Calculated properties

With r2SCAN meta-GGA, we obtain for VWMn4 (F-43m) a heat of formation of 0.14 eV/atom.